{"formula": "M'-fergusonite HoTaO4", "xc": "r2SCAN shifted to the HSE06 gap", "refractive index at 589 nm (at 15° from c)": 2.02, "refractive index at 589 nm (along b)": 2.05, "refractive index at 589 nm (at 21° from a)": 2.14}
{"formula": "K2AsS3", "sg": "C2/m", "xc": "r2SCAN+rVV10 shifted to the HSE06 gap", "refractive index at 589 nm (along a)": 2.07, "refractive index at 589 nm (along b)": 2.11, "refractive index at 589 nm (perpendicular to the ab plane)": 2.12}
{"formula": "LiTlSrO3 (lithium thallium strontium oxide)", "sg": "P21/m", "xc": "r2SCAN shifted to the HSE06 gap", "refractive index at 589 nm (at 28° from a)": 2.10, "refractive index at 589 nm (along b)": 2.14, "refractive index at 589 nm (at 42° from c)": 2.22}
{"formula": "KGaPo2", "sg": "I4/mcm", "xc": "r2SCAN shifted to the HSE06 gap+SOC", "refractive index at 589 nm (across c)": 2.74, "refractive index at 589 nm (along c)": 3.60}
{"formula": "NaGdCl4 (sodium gadolinium chloride)", "sg": "P-1", "xc": "r2SCAN+rVV10 shifted to the HSE06 gap", "refractive index at 589 nm (at 25° from b)": 1.73, "refractive index at 589 nm (at 43° from a)": 1.75, "refractive index at 589 nm (at 27° from c)": 1.76}
{"formula": "Mn3O4F2", "sg": "Cm", "xc": "r2SCAN+U shifted to the HSE06 gap", "refractive index at 589 nm (nearly perpendicular to the ab plane)": 2.57, "refractive index at 589 nm (along b)": 2.60, "refractive index at 589 nm (at 3° from a)": 2.88}
{"formula": "K2SCl4", "sg": "I4/mmm", "xc": "r2SCAN+rVV10 shifted to the HSE06 gap", "refractive index at 589 nm (across c)": 2.12, "refractive index at 589 nm (along c)": 1.58}
{"formula": "SrCoP2O7", "sg": "P21/c", "xc": "r2SCAN+U shifted to the HSE06 gap", "refractive index at 589 nm (nearly perpendicular to the ab plane)": 1.66, "refractive index at 589 nm (along b)": 1.66, "refractive index at 589 nm (at 3° from a)": 1.67}
{"formula": "Li8CoO6 (lithium cobalt oxide)", "sg": "P63cm", "xc": "r2SCAN+U shifted to the HSE06 gap", "refractive index at 589 nm (across c)": 1.96, "refractive index at 589 nm (along c)": 1.99}
{"formula": "TlZnRhF6 (thallium zinc rhodium fluoride)", "sg": "Imma", "xc": "r2SCAN shifted to the HSE06 gap", "refractive index at 589 nm (along a)": 1.71, "refractive index at 589 nm (along b)": 1.77, "refractive index at 589 nm (along c)": 1.69}
{"formula": "CrSe2 (chromium selenide)", "sg": "P63/mmc", "xc": "r2SCAN+rVV10 shifted to the HSE06 gap", "refractive index at 589 nm (across c)": 4.01, "refractive index at 589 nm (along c)": 3.94}
{"formula": "Sr2Fe2OSe2F2", "sg": "I4/mmm", "xc": "r2SCAN shifted to the HSE06 gap", "refractive index at 589 nm (across c)": 2.26, "refractive index at 589 nm (along c)": 2.06}
{"formula": "Ba2Sn(OH)8", "sg": "P21/c", "xc": "r2SCAN shifted to the HSE06 gap", "refractive index at 589 nm (along b)": 1.66, "refractive index at 589 nm (at 28° from c)": 1.67, "refractive index at 589 nm (at 52° from a)": 1.68}
{"formula": "C19H20INO3", "sg": "P1", "xc": "r2SCAN+rVV10 shifted to the HSE06 gap", "refractive index at 589 nm (at 45° from a)": 2.01, "refractive index at 589 nm (at 3° from c)": 2.00, "refractive index at 589 nm (at 46° from a)": 3.88}
{"formula": "Gd2W4O15 (gadolinium tungsten oxide)", "sg": "P-1", "xc": "r2SCAN shifted to the HSE06 gap", "refractive index at 589 nm (at 34° from a)": 2.00, "refractive index at 589 nm (at 30° from c)": 2.02, "refractive index at 589 nm (at 50° from b)": 2.05}
{"formula": "LaGaPo2", "sg": "R-3m", "xc": "r2SCAN+rVV10 shifted to the HSE06 gap", "refractive index at 589 nm (across c)": 4.73, "refractive index at 589 nm (along c)": 4.50}